Computed values

formula, space group, theory, result
Rh2HfIn, P4/mmm, r2SCAN meta-GGA, mean Bader charge on rhodium atoms -1.11 e; mean Bader charge on hafnium atoms 1.73 e; mean Bader charge on indium atoms 0.49 e
Sn₃In₃Au₄, "Cm, No. 8", r2SCAN meta-GGA, mean Bader charge on gold atoms -0.90 e; mean Bader charge on indium atoms 0.63 e; mean Bader charge on tin atoms 0.57 e
Fe15Ge, Cmmm, r2SCAN meta-GGA, mean Bader charge on iron atoms 0.03 e; mean Bader charge on germanium atoms -0.45 e
VLiCs₂Cl₆, "P-3m1, No. 164", r²SCAN+U+rVV10, mean Bader charge on cesium atoms 0.88 e; mean Bader charge on lithium atoms 0.90 e; mean Bader charge on vanadium atoms 1.77 e; mean Bader charge on chlorine atoms -0.74 e